[DFT (r2SCAN)] Sr3ScMoO6 [R-3c]: formation energy = -2.96 eV per atom
[hybrid DFT (HSE06)] CaZnSiO4 [Cmcm]: calculated smallest valence-to-conduction band separation at the same k-point = 4.91 eV, bandgap calculated with spin–orbit coupling (SOC) = 4.89 eV
[r2SCAN+rVV10] I4/mmm TiH2(112) on Pnma YF3(010): minimum distance across the interface d_min = 2.12 Å, interface dipole Δ = 0.949 eV
[HSE06+SOC] RbCa2Ta3O10 [P4/mmm], holes: (PF/τ)_max (300 K) = 21 ×10¹⁰ W/(m K² s), (PF/τ)_max (600 K) = 31 ×10¹⁰ W/(m K² s), (PF/τ)_max (900 K) = 37 ×10¹⁰ W/(m K² s)
[r2SCAN+rVV10] NiAs-type BiPt(21-30) surface: E_vac − EF = 4.37 eV
[DFT (r2SCAN)] SrAl2O4 [P63], at 600 K: intragranular κ_lat along the a axis (grain size 100 nm) = 1.3 W/(m·K), lattice thermal conductivity along the b axis within a single 100 nm grain = 1.3 W/(m·K), κL ∥ c (within one 100 nm grain) = 1.6 W/(m·K)
[DFT (r2SCAN)] IrFe [C2/m]: magnetic moment per atom = 0.00 μ_B/atom
[DFT (r2SCAN)] VSiAs [P4/nmm]: temperature coefficient of resistivity at 300 K = 0.40 % per K, 77 K resistivity = 2.9 micro-ohm cm, ρ_wire (8 nm, 300 K, best of three axes) = 76 micro-ohm cm, 300 K current-weighted mean free path of conduction electrons = 19 nm, Drude scattering time τ at 300 K = 46 fs, electronic thermal conductivity LσT at 300 K (Wiedemann–Franz) = 26 W/(m·K)
[DFT (r2SCAN)] Sr₅B₃O₉F [Pnma], neutral O vacancy, lattice site 8d, (x, y, z) = (0.22, 0.04, 0.6), μ_O at the O-rich limit: defect formation energy without geometry optimisation = 6.59 eV, change in net magnetic moment = 0.0 Bohr magnetons
[DFT (r2SCAN)] SnMoNb₁₄ [P4/mmm]: R at λ = 450 nm = 56 %, R at λ = 550 nm = 56 %, R at λ = 633 nm = 63 %, R at λ = 650 nm = 64 %
[DFT (r2SCAN)] Sr₄OCl₆ [P6₃mc]: n (E ⊥ c) = 1.716, n (E ∥ c) = 1.725
[TASK] CrIBr₂ [C2], FM: magnetic moment per atom = 0.75 μ_B/atom
[r2SCAN+rVV10] Nb₃InTe₃ [P2₁/m]: D(EF) = 0.39 per eV per atom
[PET-OMat-S (machine-learned potential)] K2PtS2 [Cmc21]: G_Hill = 13.57 GPa, VRH-averaged elastic modulus E = 35.90 GPa, Poisson's ratio (Voigt–Reuss–Hill average) = 0.323, longitudinal wave velocity of the polycrystalline aggregate = 3.446 km/s, isotropic aggregate VS = 1.762 km/s, Debye characteristic temperature from elastic data = 199.3 K
[DFT (r2SCAN)] Rh6Ga5 [Immm]: mass density = 10.31 g/cm3, energy relative to competing phases = 8 meV per atom, cohesive energy of the solid = 4.91 eV per atom, total DOS at the Fermi energy = 0.29 per eV per atom
[DFT (r2SCAN)] Pd₁₅P₂ [R-3]: high-energy cut-off of the phonon spectrum = 50 meV
[r2SCAN shifted to the HSE06 gap] Co₂MgS₄ [Fd-3m]: optical absorption coefficient for vertical transitions at a wavelength of 589 nm = 0.00 per μm, ideal solar cell efficiency for a 0.5 μm thick absorber with direct absorption only = 6.9 %
[r2SCAN+rVV10] HfTlKCl₆ [P-31c]: K 3p electron count per atom (filled states) = 6.0, occupied K 3p band centre relative to the VBM = -11.76 eV, Tl 6s electron count per atom (filled states) = 2.0, occupied Tl 6s band centre relative to the VBM = -2.88 eV, Tl 6p electron count per atom (filled states) = 0.7, Hf 5d electron count per atom (filled states) = 2.4
[DFT (r2SCAN)] ordered Ga₀.₇₅Al₀.₂₅N [P3m1], -2.4% (0001) biaxial strain: strain component in the direction normal to (0001) = 1.138 %
[DFT (r2SCAN)] Ru₆NiNb₅ [Immm]: principal component of the electric field gradient at the nickel site = 3.54 ×10²¹ V/m², Ni quadrupolar asymmetry parameter ηQ = 0.28, unsigned quadrupole coupling constant (QCC) of Ni = 13.9 MHz, highest zero-field quadrupole resonance frequency of the Ni nuclei = 7.03 MHz
[hybrid DFT (HSE06)] KTlI2 [R3m]: lowest zone-center optical phonon frequency (negative if imaginary) = 35.52 cm^-1
[r2SCAN+rVV10 shifted to the HSE06 gap] TaAg₃Se₃S [R3m]: calculated excess of the optical onset over the energy gap = 0.52 eV, absorption threshold for vertical transitions at α = 10 μm⁻¹ = 3.21 eV, optical absorption coefficient for vertical transitions at a wavelength of 589 nm = 0.00 per μm, ideal solar cell efficiency for a 0.5 μm thick absorber with direct absorption only = 3.5 %
[DFT (r2SCAN)] CaS2O7 [P-1]: ⟨V_Bader⟩(Ca) = 12.3 Å³, ⟨V_Bader⟩(S) = 3.8 Å³, ⟨V_Bader⟩(O) = 17.8 Å³
[DFT (r2SCAN)] Sc5Ag4In [P4/mmm], (100) surface, ending in Ag4In over 5 Sc: E_vac − EF = 4.15 eV
[r2SCAN with HSE06 band edges] Zn₂OS [I-42d], S interstitial: emission linewidth at 300 K for electron capture by the +1 charge state = 0.40 eV
[r2SCAN+rVV10] PaHg₂Tl₃Se₆ [C2/m]: formation energy = -0.71 eV per atom
[hybrid DFT (HSE06)] Sn₃LaBa₄O₁₂ [Im-3m]: size of the largest magnetic moment inside any oxygen atomic sphere = 0.13 Bohr magnetons
[HSE06+SOC] Cs2UO4 [I4/mmm], holes: 600 K Seebeck coefficient when doped to 1e+18 carriers per cubic centimeter = 668 μV K⁻¹, 600 K Seebeck coefficient when doped to 1e+19 carriers per cubic centimeter = 471 μV K⁻¹, 600 K Seebeck coefficient when doped to 1e+20 carriers per cubic centimeter = 281 μV K⁻¹, 600 K Seebeck coefficient when doped to 1e+21 carriers per cubic centimeter = 126 μV K⁻¹
[DFT (r2SCAN)] CuIrHf₂ [Fm-3m]: D(EF) = 0.65 per eV per atom
[r2SCAN+rVV10] Fe2Si [P-3m1]: magnetic moment per atom = 0.00 μ_B/atom
[DFT (r2SCAN)] Nb₂Ba₅O₁₀(001) surface [Cmc2₁] (remark: may be polar): γ_surf = 1.22 J m⁻²
[DFT (r2SCAN)] PtRhYSi₂ [P4/nmm]: mean atoms-in-molecules (AIM) charge on Y = 1.81 e, mean atoms-in-molecules (AIM) charge on Rh = -1.06 e, mean atoms-in-molecules (AIM) charge on Pt = -2.36 e, mean atoms-in-molecules (AIM) charge on Si = 0.81 e